When Hg₂Ge₂AsP₃ (C2) is calculated with r²SCAN, the average volume of mercury atoms by Bader partitioning is 25.7 Å3, the average volume of germanium atoms by Bader partitioning is 17.7 Å3, the average volume of arsenic atoms by Bader partitioning is 26.3 Å3 and the average volume of phosphorus atoms by Bader partitioning is 24.0 Å3.

When Na₃CrSiO₇C (P2₁/m) is calculated with r2SCAN+U, the average volume of sodium atoms by Bader partitioning is 8.4 Å3, the average volume of chromium atoms by Bader partitioning is 8.1 Å3, the average volume of silicon atoms by Bader partitioning is 2.8 Å3, the average volume of carbon atoms by Bader partitioning is 3.5 Å3 and the average volume of oxygen atoms by Bader partitioning is 15.6 Å3.

When FeZrP (Pnma) is calculated with r²SCAN, the average volume of zirconium atoms by Bader partitioning is 13.4 Å3, the average volume of iron atoms by Bader partitioning is 12.2 Å3 and the average volume of phosphorus atoms by Bader partitioning is 18.0 Å3.

We ran r2SCAN+rVV10 on Bi₄Cu₂YLa (P4mm) and found that its average volume of lanthanum atoms by Bader partitioning is 23.3 Å3, its average volume of yttrium atoms by Bader partitioning is 17.1 Å3, its average volume of copper atoms by Bader partitioning is 16.1 Å3 and its average volume of bismuth atoms by Bader partitioning is 32.5 Å3.

We ran r²SCAN on IrRhY₄ (C2/c) and found that its average volume of yttrium atoms by Bader partitioning is 19.9 Å3, its average volume of rhodium atoms by Bader partitioning is 30.7 Å3 and its average volume of iridium atoms by Bader partitioning is 41.0 Å3.

We ran r2SCAN+rVV10 on Ba2SiP3 (Cmce) and found that its average volume of barium atoms by Bader partitioning is 27.3 Å3, its average volume of silicon atoms by Bader partitioning is 10.6 Å3 and its average volume of phosphorus atoms by Bader partitioning is 33.0 Å3.

We ran r²SCAN on V₂ZnO₆ (P3̄1m) and found that its average volume of zinc atoms by Bader partitioning is 8.7 Å3, its average volume of vanadium atoms by Bader partitioning is 6.1 Å3 and its average volume of oxygen atoms by Bader partitioning is 11.5 Å3.

When ZnSm (Pm3̄m) is calculated with r²SCAN, the average volume of samarium atoms by Bader partitioning is 21.6 Å3 and the average volume of zinc atoms by Bader partitioning is 25.8 Å3.